Task: estimate the DFT (r2SCAN) result for BaGe [Cmcm].
Answer: total spin moment per formula unit 0.00 μB

Q: What does r²SCAN+rVV10 give for Bi2TaO5 [Immm]?
A: The total spin moment per formula unit is 0.76 μB.